Calculated properties

Cr47SiC48 (P-62m) by DFT-PBEsol -> formation enthalpy -0.10 eV per atom
Sr4Sn4O11 (P1), holes in the valence band by HSE06 with spin–orbit coupling -> Seebeck coefficient (1e+18 cm⁻³ doping, 300 K) 532 μV K⁻¹, Seebeck coefficient (1e+19 cm⁻³ doping, 300 K) 335 μV K⁻¹, Seebeck coefficient (1e+20 cm⁻³ doping, 300 K) 149 μV K⁻¹, Seebeck coefficient (1e+21 cm⁻³ doping, 300 K) 23 μV K⁻¹
α-Ta(110) covered by tetragonal Nb3Si2(100) by r2SCAN+rVV10 -> work per unit area to separate the interface into two free surfaces 4.17 J m⁻², minimum interfacial distance 2.48 Å, work function of Nb3Si2 minus that of Ta -1.53 eV
BaZnAl3 (I-4m2) by PET-MAD-S 1.6 (machine-learned potential) (remark: without LO-TO splitting) -> maximum zone-center phonon frequency (no LO-TO splitting) 295 1/cm
AgCu3O2 (R-3m), Zn incorporated on the Cu sublattice (ZnCu) by DFT-HSE06 -> donor level (+1/0) above E_v 1.34 eV, donor level (+1/0) below E_c 0.61 eV, acceptor level (0/−1) above E_v 1.95 eV, acceptor level (0/−1) below E_c 0.00 eV
TlCdMoF7 (Cmcm) by r2SCAN+U -> hole effective mass along c 6.5 m_0, effective mass of holes in the b direction 14 m_0, a-axis hole effective mass 46 m_0
tetragonal CuGaTe2(110)/cubic AlSb(110) junction by r2SCAN+rVV10 -> valence-band offset (CuGaTe2 minus AlSb) 0.26 eV
YMn2Si2C (P4/mmm) by DFT-r2SCAN -> NN Mn–C separation 1.98 Å, shortest Si–Si distance 2.33 Å, NN Y–C separation 2.63 Å
RbNa2NpBr6 (R3) by r2SCAN+rVV10 -> neptunium site moment 3.77 Bohr magnetons
Zr4CuZn (I422) by DFT-r2SCAN -> formation enthalpy -0.15 eV per atom
Zn3SSe2 (Cm), Sb incorporated on the Se sublattice (SbSe) (site 1 of 4), 1 in 12 by MACE-MPA-0 (machine-learned potential) -> substitution energy 2.27 eV
SrRhPuO6 (P-31c) by r2SCAN shifted to the HSE06 gap -> long-wavelength index of refraction 2.53, electronic part of the relative permittivity (ε_el) 6.39, n at 589 nm 2.71, Δn(λ → ∞) 0.541, optical birefringence at 589 nm 0.609, energy at which direct absorption first reaches 1 per micrometre 1.91 eV
AgMg(110) on BaO-ended BaZrO3(001) (cubic perovskite structure) by r2SCAN+rVV10 -> interface spacing 2.84 Å
(010)-oriented Fe3N2 surface (Pbcm), Fe-terminated, with Fe2N, 2 N and Fe2N beneath by DFT-r2SCAN -> workfunction 4.58 eV
(001)-oriented BeZnSn2As4 surface (I-42m), terminated by half a plane of BeZn, with 2 As beneath, from the bulk band edges by DFT-r2SCAN -> surface ionisation energy 5.24 eV
MgHf2N3 (C2/m) by DFT-r2SCAN -> G 170 GPa, Young's modulus 410 GPa
TlNiRhCl6 (P312) by r2SCAN+U+rVV10 -> energy above the ground-state hull 44 meV/atom, density 4.17 g cm⁻³, energy of formation including the spin-orbit interaction -0.937 eV per atom
cubic Li2S(111)/hexagonal MnTe(0001) junction by r2SCAN+rVV10 with HSE06 band edges -> valence-band offset (Li2S minus MnTe) -0.104 eV, conduction-band offset (Li2S minus MnTe) 3.16 eV
BaLaAgS3 (Pnma) by r2SCAN+rVV10 shifted to the HSE06 gap -> computed offset of the absorption onset above the band gap 0.20 eV, energy at which direct absorption first reaches 10 per micrometre 3.42 eV, α at 589 nm (direct transitions only) 0.00 per μm, ideal solar cell efficiency for a 0.5 μm thick absorber with direct absorption only 9.7 %
La2PS (R-3m) by r2SCAN+rVV10 -> main component V_zz of the EFG tensor at La 0.63 ×10²¹ V/m², La quadrupolar asymmetry parameter η_Q 0.00, La quadrupolar coupling constant C_Q (absolute value) 3.15 MHz, highest La NQR frequency 0.676 MHz, main component V_zz of the EFG tensor at P 0.49 ×10²¹ V/m², P quadrupolar asymmetry parameter η_Q 0.00
chalcopyrite AgGaS2 by r2SCAN+rVV10 -> κ_lat along the a axis at 300 K from the phonon Boltzmann equation in r2SCAN 0.97 W m-1 K-1, lattice thermal conductivity along the b axis at 300 K (BTE, r2SCAN) 0.97 W m-1 K-1, phonon thermal conductivity along the c axis at 300 K from r2SCAN Boltzmann transport calculations 0.85 W m-1 K-1, phonon mean free path at which the normalized cumulative κ_L reaches 0.5 (BTE with r2SCAN, T = 300 K) 5.9 nm, mean κ_lat at 300 K with no phonon–isotope scattering (r2SCAN phonon BTE) 0.93 W m-1 K-1, four-phonon (4ph) share of scattering among the phonons responsible for heat transport at 300 K from the Peierls–Boltzmann equation in r2SCAN 34.0 %; vs experiment: thermal conductivity 1.5 W/(m K) (in the basal plane, 293 K), thermal conductivity 1.4 W/(m K) (along c, 293 K)
ZnBeSe2 (P3m1) by DFT-r2SCAN -> Zn-projected ⟨ω_ph⟩ 160 1/cm, Be-projected ⟨ω_ph⟩ 419 1/cm, Se-projected ⟨ω_ph⟩ 165 1/cm
BiNiO3 (P21/m), neutral vacant Ni site (VNi), site 2d at 0.5 0 0.5, Ni-rich by r2SCAN+U -> E_f 2.99 eV
ScZrAl (I4mm) by DFT-r2SCAN -> unit-cell edge length a 3.185 Å, c-axis lattice parameter 12.40 Å, density 4.308 g cm⁻³, average nearest-neighbour interatomic distance 2.985 Å, minimum distance between any two atoms 2.975 Å
ordered Si0.5Ge0.5 (P-6m2), +0.75% biaxial strain in the (10-10) plane by DFT-PBEsol -> cell volume per atom 21.7 Å^3/atom
β-RbSmMo2O8, vacant Sm site (VSm) by r2SCAN with HSE06 band edges (remark: further charges may be stable) -> luminescence band width at 300 K for capture of an electron by the defect with charge -2 0.76 eV
BaReN3 (Cmcm) by HISS+SOC -> computed band gap E_g 0.00 eV
KMnCl3 (Pm-3m), -1% biaxial strain in the (111) plane by MACE-MPA-0 (machine-learned potential) -> strain-induced change in total energy 1.044 meV/atom, average in-plane stress (tensile positive) -0.654 GPa
SrCuIn3 (I4mm), Fe incorporated on the Cu sublattice (FeCu), 1 in 5 by DFT-HSE06 (remark: doubtful) -> total spin magnetic moment of the cell 3.267 Bohr magnetons
ordered W0.6Mo0.4N (Cm) by rSCAN -> D(E) averaged from about 0.2 eV below to about 0.2 eV above E_F 0.516 states/eV per atom
(01-2)-oriented Gd4Hf3O12 surface (P-1), terminated by 2 O, with O beneath by DFT-r2SCAN -> energy of occupied surface states above the valence band maximum 0.46 eV, unoccupied surface-state position below the conduction band edge 0.17 eV, average surface stress (f_xx + f_yy)/2 (positive in tension) 1.8 N/m
AgPdPtO4 (Imma) by DFT-r2SCAN -> antiferromagnetic ordering temperature 32 K, T_ord (mean field) 44 K, Curie–Weiss temperature -11 K, total magnon bandwidth W_mag 33 meV, spin-wave velocity v_sw (maximum) 10 km/s, velocity of the slowest spin waves 6.2 km/s